DFT results

Calculations on CaAg₂SnSe₄ in I222 with r2SCAN+rVV10 and r2SCAN yield an α_e of 1.08, an electron polaron stabilization energy of 19 meV, an electron-polaron mass m_pol of 0.35 m_e, a hole polaron coupling constant (Froehlich alpha) of 1.21, a hole polaron stabilization energy of 21 meV and a m_pol (holes) of 0.45 m_e.

With r2SCAN, we obtain for Hf7ZrO16 in P-1 an α_e of 2.93, an electron polaron stabilization energy of 244 meV, an electron-polaron mass m_pol of 3.6 m_e, a hole polaron coupling constant (Froehlich alpha) of 3.65 and a hole polaron stabilization energy of 309 meV.

With r2SCAN+rVV10 and r2SCAN, we obtain for SrAl₂Se₄ in Cccm an α_e of 1.51, an electron polaron stabilization energy of 43 meV, an electron-polaron mass m_pol of 0.75 m_e and an average LO phonon energy of 28 meV.

Calculations on Ba(PF₆)F in P-1 with r2SCAN yield an α_e of 5.73 and an average LO phonon energy of 35 meV.

With r2SCAN, we obtain for AgAl₅S₈ in F-43m an α_e of 0.635, an electron polaron stabilization energy of 34 meV, an electron-polaron mass m_pol of 0.30 m_e, a hole polaron coupling constant (Froehlich alpha) of 1.54, a hole polaron stabilization energy of 84 meV and an average LO phonon energy of 54 meV.

Calculations on YInS2 in R3m with r2SCAN+rVV10 and r2SCAN yield an α_e of 1.86, an electron polaron stabilization energy of 49 meV, an electron-polaron mass m_pol of 0.79 m_e, a hole polaron coupling constant (Froehlich alpha) of 1.46, a hole polaron stabilization energy of 37 meV and a m_pol (holes) of 0.45 m_e.

With r2SCAN, we obtain for BaCa₂(PO₄)₂ in R-3 an α_e of 5.39, an electron polaron stabilization energy of 313 meV and an average LO phonon energy of 54 meV.

With r2SCAN, we obtain for In2SnO5 in Cmcm an α_e of 1.14, an electron polaron stabilization energy of 74 meV, an electron-polaron mass m_pol of 0.28 m_e, a hole polaron coupling constant (Froehlich alpha) of 3.05 and a hole polaron stabilization energy of 205 meV.

Calculations on barium tetragermanate in P321 with r2SCAN yield an α_e of 2.34, an electron polaron stabilization energy of 122 meV, an electron-polaron mass m_pol of 0.61 m_e and an average LO phonon energy of 51 meV.

Calculations on BaAl4O7 in Pmn21 with r2SCAN yield an α_e of 3.43, an electron polaron stabilization energy of 150 meV, an electron-polaron mass m_pol of 0.88 m_e, a hole polaron coupling constant (Froehlich alpha) of 16.1 and an average LO phonon energy of 42 meV.

Calculations on InGa₂F₉ in P321 with r2SCAN yield an α_e of 3.29, an electron polaron stabilization energy of 183 meV, an electron-polaron mass m_pol of 1.1 m_e, a hole polaron coupling constant (Froehlich alpha) of 10.4 and an average LO phonon energy of 53 meV.

Calculations on Sr₂YBiO₆ in P2₁/c with r2SCAN yield an α_e of 2.36, an electron polaron stabilization energy of 138 meV, an electron-polaron mass m_pol of 1.0 m_e and an average LO phonon energy of 57 meV.

With r2SCAN, we obtain for lithium cadmium borate in P-1 an α_e of 2.01, an electron polaron stabilization energy of 130 meV, an electron-polaron mass m_pol of 0.71 m_e and an average LO phonon energy of 63 meV.

Calculations on Sr₂ZnS₃ in Pnma with r2SCAN yield an α_e of 1.75, an electron polaron stabilization energy of 61 meV, an electron-polaron mass m_pol of 0.66 m_e, a hole polaron coupling constant (Froehlich alpha) of 2.58, a hole polaron stabilization energy of 92 meV and a m_pol (holes) of 1.9 m_e.

Calculations on Na₄SnSe₄ in P-42₁c with r2SCAN+rVV10 and r2SCAN yield an α_e of 1.31, an electron polaron stabilization energy of 33 meV, an electron-polaron mass m_pol of 0.36 m_e, a hole polaron coupling constant (Froehlich alpha) of 2.46, a hole polaron stabilization energy of 62 meV and a m_pol (holes) of 1.6 m_e.

Calculations on MgSiO3 in Pbcn with r2SCAN yield an α_e of 1.92, an electron polaron stabilization energy of 168 meV, an electron-polaron mass m_pol of 0.64 m_e, a hole polaron coupling constant (Froehlich alpha) of 6.93 and an average LO phonon energy of 85 meV.

Calculations on aluminum orthoarsenate in I-4 with r2SCAN yield an α_e of 1.92, an electron polaron stabilization energy of 155 meV, an electron-polaron mass m_pol of 0.81 m_e and an average LO phonon energy of 79 meV.

With r2SCAN+rVV10 and r2SCAN, we obtain for Sn₃TeS₈ in R-3m an α_e of 1.08, an electron polaron stabilization energy of 33 meV, an electron-polaron mass m_pol of 0.52 m_e and an average LO phonon energy of 31 meV.

With r2SCAN+rVV10 and r2SCAN, we obtain for spinel Tm₂MgSe₄ an α_e of 1.30, an electron polaron stabilization energy of 37 meV, an electron-polaron mass m_pol of 0.47 m_e, a hole polaron coupling constant (Froehlich alpha) of 1.92, a hole polaron stabilization energy of 56 meV and a m_pol (holes) of 1.4 m_e.

With r2SCAN, we obtain for NaMgCl3 in R-3 an α_e of 2.66, an electron polaron stabilization energy of 101 meV, an electron-polaron mass m_pol of 0.67 m_e and an average LO phonon energy of 37 meV.

Calculations on MgZn₂Se₃ in Cc with r2SCAN yield an α_e of 0.502, an electron polaron stabilization energy of 17 meV, an electron-polaron mass m_pol of 0.17 m_e, a hole polaron coupling constant (Froehlich alpha) of 1.14, a hole polaron stabilization energy of 39 meV and a m_pol (holes) of 0.99 m_e.

Calculations on orthorhombic silicon(IV) sulfide with r2SCAN+rVV10 and r2SCAN yield an α_e of 0.697, an electron polaron stabilization energy of 48 meV, an electron-polaron mass m_pol of 1.0 m_e, a hole polaron coupling constant (Froehlich alpha) of 0.917, a hole polaron stabilization energy of 62 meV and a m_pol (holes) of 1.9 m_e.

With r2SCAN, we obtain for Ca₂ZnN₂ in I4/mmm an α_e of 2.00, an electron polaron stabilization energy of 120 meV, a hole polaron coupling constant (Froehlich alpha) of 1.65, a hole polaron stabilization energy of 98 meV and a m_pol (holes) of 1.5 m_e.

With r2SCAN, we obtain for mercury pyroantimonate pyrochlore an α_e of 0.878, an electron polaron stabilization energy of 49 meV and an electron-polaron mass m_pol of 0.20 m_e.